Q: What does DFT-r2SCAN give for NaCuC2 (P4/mmm)?
A: The volume of the unit cell is 68.04 Å³, the number of atoms in the cell is 4 and the volume per atom is 17.01 Å³.

Q: What does DFT-r2SCAN give for ordered ZnS0.5Te0.5 (P3m1)?
A: The unit cell volume is 95.97 Å³ and the number of atoms in the cell is 4.

Task: estimate the DFT (LDA) result for ordered GaSb0.25P0.75 (P-43m).
Answer: volume of the conventional unit cell 174.4 Å³ and number of atoms in the cell 8

Task: estimate the r²SCAN0 result for BeAl15Hf7AsO40 (P1).
Answer: conventional cell volume 692.5 Å³, number of atoms in the cell 64 and volume per atom 10.82 Å³

Task: estimate the DFT-PBEsol result for In2Cu (C2/c).
Answer: unit cell volume (Z = 4) 236.8 Å³

Q: What does DFT-r2SCAN give for Sr4FeAlO8 (P4/mmm)?
A: The unit-cell volume is 180.0 Å³, the number of formula units Z is 1 and the volume per atom is 12.86 Å³.

Q: What does MACE-MPA-0 (machine-learned potential) give for ordered FeSi0.25Ge0.75 (Im-3m)?
A: The volume of the conventional unit cell (16 atoms) is 181.1 Å³.

Task: estimate the DFT-HSE06 result for Ta2MoPd (P4/mmm).
Answer: unit cell volume 66.18 Å³ and number of atoms in the cell 4

Task: estimate the DFT-PBEsol result for UAg2Si2 (I4/mmm).
Answer: conventional cell volume (10 atoms) 176.4 Å³

Task: estimate the HSEsol result for AgCu3Cl4 (I-42m).
Answer: unit-cell volume (Z = 2) 329.4 Å³

Q: What does MS0 give for FrBa2F5 (I4/mmm)?
A: The unit-cell volume is 365.3 Å³ and the number of atoms in the cell is 16.

Task: estimate the r²SCAN+rVV10 result for Sn3GeTe4 (Pm).
Answer: unit cell volume 246.1 Å³, number of formula units Z 1 and volume per atom 30.76 Å³

Q: What does r²SCANh give for MgSnO3 (C2/m)?
A: The cell volume V (20 atoms) is 242.8 Å³.

Task: estimate the optPBE-vdW result for TiMo (Cmme).
Answer: volume of the conventional unit cell (Z = 4) 131.1 Å³ and volume per atom 16.39 Å³

Task: estimate the DFT-PBEsol result for Ta2W3Mo4 (P-3m1).
Answer: unit-cell volume (9 atoms) 142.9 Å³

Task: estimate the DFT (LDA) result for TaAl (Cmcm).
Answer: unit cell volume 128.0 Å³, number of atoms in the cell 8 and volume per atom 16.00 Å³

Q: What does r²SCANh give for MoSiN2 (I-42d)?
A: The unit cell volume (16 atoms) is 175.7 Å³ and the volume per atom is 10.98 Å³.

Task: estimate the PET-MAD-S 1.6 (machine-learned potential) result for wurtzite HgSe.
Answer: unit cell volume 119.2 Å³ and number of formula units Z 2

Task: estimate the PET-OMAD-S (machine-learned potential) result for VZr2CN2 (Imm2).
Answer: unit cell volume 131.8 Å³ and number of atoms in the cell 12

Q: What does PET-OMat-S (machine-learned potential) give for TaMoW2B2 (Cmmm)?
A: The volume of the unit cell (24 atoms) is 305.8 Å³.

Q: What does r²SCAN+rVV10 give for CdHg3Zn4Se8 (P3m1)?
A: The unit cell volume is 408.0 Å³, the number of atoms in the cell is 16 and the volume per atom is 25.50 Å³.

Task: estimate the DFT-r2SCAN result for Hf5InB8Bi (P3m1).
Answer: cell volume (Z = 1) 194.4 Å³

Q: What does DFT-PBEsol give for CoAg (Cmmm)?
A: The conventional cell volume is 56.17 Å³ and the number of atoms in the cell is 4.

Task: estimate the PET-MAD-S 1.6+D3(BJ) (machine-learned potential) result for NaYSeTe (R3m).
Answer: unit cell volume (hexagonal axes) 332.2 Å³ and number of atoms in the cell 12